Simulation summary

Formula	Space group	Theory	Result
Zr3Mo3SiC5	R3m	r2SCAN	volume of the conventional unit cell (hexagonal axes) 443.5 Å³; number of formula units Z 3
orthorhombic BiO<sub>4</sub>Sc	Cmmm, #65	PBEsol	unit cell volume 155.0 Å³; number of atoms in the cell 12; volume per atom 12.92 Å³
TiSnO4	C2/m	r2SCAN+rVV10	unit cell volume 300.2 Å³; number of formula units Z 4
monoclinic CaO<sub>2</sub>	C2/c, #15	MACE-MPA-0 (machine-learned potential)	unit cell volume (12 atoms) 155.1 Å³
tetragonal F<sub>4</sub>Sn	I4/mmm, #139	r2SCAN+D3	unit cell volume 128.6 Å³; number of formula units Z 2; volume per atom 12.86 Å³
orthorhombic RuSi<sub>2</sub>	Immm, #71	LDA	unit cell volume 81.90 Å³; number of formula units Z 2
Ti2ZnN	P63/mmc	vdW-DF	cell volume V (8 atoms) 108.8 Å³; volume per atom 13.60 Å³
rhombohedral GeMo<sub>2</sub>Sn	R-3m, #166	rev-vdW-DF2	unit-cell volume (hexagonal axes) 543.2 Å³; number of formula units Z 6
orthorhombic F<sub>7</sub>O<sub>4</sub>Y<sub>5</sub>	Aem2, #39	r2SCAN0	conventional cell volume (64 atoms) 826.9 Å³; volume per atom 12.92 Å³
tetragonal Ag<sub>2</sub>GaZr	I4/mmm, #139	r2SCAN	conventional cell volume 144.6 Å³; number of formula units Z 2; volume per atom 18.07 Å³
hexagonal BaGdGe<sub>2</sub>Zn<sub>2</sub>	P6<sub>3</sub>/mmc, #194	r2SCAN	unit cell volume (Z = 2) 287.8 Å³
Ca2Tl3Al	Cm	HSE06	cell volume V (Z = 2) 329.5 Å³